{"compound": "Nb2TiGe", "space_group": "Cmcm, no. 63", "method": "r²SCAN", "spectral extent of optical hyperbolicity [eV]": 0.00, "average interband dielectric loss factor ε″ over the 800–2500 nm band": 52}
{"compound": "InAg4Sr2Ge3", "space_group": "P-4m2, no. 115", "method": "r²SCAN", "spectral extent of optical hyperbolicity [eV]": 0.00, "average interband dielectric loss factor ε″ over the 800–2500 nm band": 31}
{"compound": "NaHgIn", "space_group": "P-6m2", "method": "r²SCAN", "spectral extent of optical hyperbolicity [eV]": 0.43, "average interband dielectric loss factor ε″ over the 800–2500 nm band": 12}
{"compound": "Hf4C2Te", "space_group": "R-3m", "method": "r²SCAN", "spectral extent of optical hyperbolicity [eV]": 0.05, "average interband dielectric loss factor ε″ over the 800–2500 nm band": 28}